According to r2SCAN+U, VTa2Ba3O9 (P-3m1, trigonal) has a u_rms,∥c(O, 298 K) of 0.079 Å and a root-mean-square displacement of oxygen perpendicular to the c axis at 298 K of 0.079 Å.
According to HSEsol, La8As3PSe4 (R-3m, rhombohedral) has a N(E) within ~0.4 eV of EF of 0.343 states/eV per atom.
At the hybrid DFT (HSE06) level, the (10-10) surface of Pd6SiSb2 (P-62m) (18.1 Å film) shows a N(E) within ~0.2 eV of EF of 0.234 states/eV per atom.
At the DFT (r2SCAN) level, CuIr2Mg8 (C2/m, monoclinic) shows a density of states at the Fermi level of 0.34 per eV per atom.
At the r2SCAN with spin–orbit coupling level, C10H16N2O4 (P2_1, monoclinic) shows a spin splitting of the valence band of 0.00 meV and a conduction-band spin splitting Δc of 0.00 meV.
At the HSE06 with spin–orbit coupling level, Ba2Cu2ZrS5 (C2/m) shows a σ/τ (undoped, best-conducting axis, 600 K) of 0.00088 ×10¹⁸ per Ω m s, a σ/τ (undoped, best-conducting axis, 900 K) of 0.039 ×10¹⁸ per Ω m s, an undoped electrical conductivity over relaxation time along the second principal axis at 600 K of 0.00035 ×10¹⁸ per Ω m s, an undoped electrical conductivity over relaxation time along the second principal axis at 900 K of 0.015 ×10¹⁸ per Ω m s, a smallest eigenvalue of the σ/τ tensor at zero doping and 600 K of 0.00017 ×10¹⁸ per Ω m s and a smallest eigenvalue of the σ/τ tensor at zero doping and 900 K of 0.0063 ×10¹⁸ per Ω m s.
According to DFT (r2SCAN), Ni4ScBaP4 (P4/mmm, tetragonal) has a C11 of 202 GPa, a C12 of 38.6 GPa, a C13 of 86.2 GPa, a C33 of 152 GPa, a C44 of 61.9 GPa and a C66 of 38.7 GPa.
According to hybrid DFT (HSE06), BiAgSr(11-20) surface (R-3m, rhombohedral) (film thickness 7.5 Å) (remark: doubtful: it includes the strain energy of another functional's geometry) has a surface energy σ of 0.58 J/m^2.
At the r2SCAN with spin–orbit coupling level, CB electrons in SnScAgS4 (Imma, orthorhombic) (remark: The undoped crystal's own electrons and holes change the coefficient by 10 μV/K or more up to 10¹⁸ per cm³ at 600 K and up to 10¹⁹ at 900 K, and the second set's often at heavier doping and lower temperature too. Those values hang on the gap, and on giving electrons and holes the same relaxation time. r2SCAN usually makes a gap too narrow. HSE06 gives these bands a gap of 0.92 eV) shows a maximum PF/τ at 300 K with a Seebeck coefficient of at least 100 μV/K in magnitude of 1.8 ×10¹⁰ W/(m K² s) and a maximum PF/τ at 600 K with a Seebeck coefficient of at least 100 μV/K in magnitude of 4.9 ×10¹⁰ W/(m K² s).
At the DFT (r2SCAN) level, AlGaAgZr (Pmmm, orthorhombic) shows a main component Vzz of the EFG tensor at Ga of 9.37 ×10²¹ V/m², a (Vxx − Vyy)/Vzz at the Ga site of 0.15, an abs(CQ) for Ga of 38.7 MHz, a frequency of the uppermost Ga NQR line of 19.4 MHz, a main component Vzz of the EFG tensor at Al of 2.86 ×10²¹ V/m² and a (Vxx − Vyy)/Vzz at the Al site of 0.39.
At the DFT (r2SCAN) level, Al3Ni2Tm (P6/mmm, hexagonal) shows an occupation n_5d per Tm atom of 2.1, an EF-referenced center of mass of the occupied Tm 5d partial DOS of -2.70 eV, an occupation n_3d per Ni atom of 8.9, an EF-referenced center of mass of the occupied Ni 3d partial DOS of -2.30 eV, an occupation n_3p per Al atom of 2.4 and an EF-referenced center of mass of the occupied Al 3p partial DOS of -3.60 eV.
At the HSE06 with spin-orbit coupling where it matters, at 300 K level, AgCd2AlS4 (I-42m) shows an n-type DOS effective mass md* at the HSE06 level of 0.21 mₑ.
According to DFT (r2SCAN), LaCN2Cl (P2_1/m, monoclinic) has a K0 of 82 GPa.
According to r2SCAN+rVV10, non-crystalline aluminum tantalum oxide (Ta/(Al+Ta) = 0.35) (remark: a learned potential made the glass) has a mass density of 5.26 g/cc.
At the r2SCAN with HSE06 band edges level, the silver vacancy in CuAgGeSe3 (Cc, monoclinic) (at the chemical potential limit most favorable to the defect) shows a defect formation enthalpy with the Fermi energy at midgap of 0.54 eV.
According to BLYP, ZnAuPt2Sr4 (P-6m2, hexagonal) (remark: doubtful: it includes the strain energy of another functional's geometry) has an E_f of -0.75 eV/atom.